Task: estimate the r²SCAN+rVV10 result for a film of TaN(100) [Fm-3m] on NaI(100) [Fm-3m].
Answer: shortest distance across 3.24 Å and interface dipole 0.613 eV

Task: estimate the DFT (PBEsol) result for Mg2CdZn2Se5 [I-4m2, no. 119].
Answer: electron effective mass 0.12 m_e

Q: What does r2SCAN meta-GGA give for LaPtCu [P63/mmc]?
A: The absorption of a small sphere in water (400 to 700 nm) is 15 μm²/μm³ and the absorption of a small sphere in water (700 to 1350 nm) is 7.6 μm²/μm³.

Q: What does r2SCAN meta-GGA give for PdGa2O3 [P2/m]?
A: The volume is 11 Å³/atom.

Q: What does r2SCAN meta-GGA give for LaNiPdGe2 [P4/nmm]?
A: The states at the Fermi level is 0.56 per eV per atom.

Q: What does AM05 give for Ca3TaO6 [C2/m] (+4.5% biaxial strain in the (100) plane, other dimensions held)?
A: The density of states within about 0.2 eV of the Fermi level is 0.902 states/eV per atom, the energy relative to the unstrained cell is 43.31 meV/atom and the mean in-plane stress, positive in tension is 10.20 GPa.

Q: What does DFT (PBEsol) give for MnCo3 (100) [I4/mmm, no. 139] (6.9 Å film)?
A: The surface energy is 3.3 J/m2.

Q: What does r²SCAN+U give for GeV2O6 [P4_2/mnm, no. 136] (temperature: 300) (remark: without scattering by spins)?
A: The lattice thermal conductivity in its best direction at 300 K by the Boltzmann equation in r2SCAN+U is 13.73 W/(m K), the mean lattice thermal conductivity with one isotope of each element at 300 K by the Boltzmann equation in r2SCAN+U is 12.32 W/(m K), the lattice thermal conductivity along a at 300 K by the Boltzmann equation in r2SCAN+U is 11.35 W/(m K), the lattice thermal conductivity along b at 300 K by the Boltzmann equation in r2SCAN+U is 11.35 W/(m K) and the lattice thermal conductivity along c at 300 K by the Boltzmann equation in r2SCAN+U is 13.73 W/(m K).

Q: What does r²SCAN+rVV10 with HSE06 band edges give for P-6m2 WN(10-12) on I4/mmm Ba2ZrO4(001), fit 2 (remark: this method failed a lab check: a barrier's change between two metals on one substrate)?
A: The electron barrier is 0.812 eV and the hole barrier is 3.80 eV.

Task: estimate the HSE06 hybrid DFT result for Rb2PdBr4Cl2 [I4/mmm, no. 139].
Answer: calculated least direct gap 1.41 eV and calculated band gap with spin-orbit coupling 1.20 eV

Task: estimate the r2SCAN meta-GGA result for Ca2AgZn6 [Fm-3m, no. 225].
Answer: interband ε2 (0.5 eV) 125, interband ε2 (0.75 eV) 94, interband ε2 (1 eV) 58, interband ε2 (1.25 eV) 34, interband ε2 (1.5 eV) 21 and interband ε2 (2 eV) 8.9

Task: estimate the r2SCAN meta-GGA result for Y2AuGa3 [Cm, no. 8].
Answer: mean Bader charge (Y) 1.64 e, mean Bader charge (Au) -1.55 e and mean Bader charge (Ga) -0.58 e

Task: estimate the r2SCAN meta-GGA result for Ca2Ag6Sn [C2/m].
Answer: unscreened plasma energy of free electrons 4.00 eV, least unscreened plasma energy over polarisations 3.36 eV, lowest plasmon 9.19 eV, plasmonic quality −ε1/ε2 at 633 nm 0.79, sunlight absorbed by an opaque piece 31 % and daylight through a 10 nm film 30 %

Task: estimate the DFT (PBEsol) result for MgCdSeTe [R3m, no. 160].
Answer: volume 30 Å³/atom

Q: What does r²SCAN+rVV10 give for MgZn4Se3Te2 [R3m, no. 160] (+1% biaxial strain in the (0001) plane)?
A: The calculated band gap is 1.1 eV.

Task: estimate the phonons at Γ and the response to a field (r²SCAN) result for ordered In0.5Al0.5Sb [I-42d, no. 122].
Answer: static permittivity, as AMSET was given it 14.0 and polar phonon's effective energy 24 meV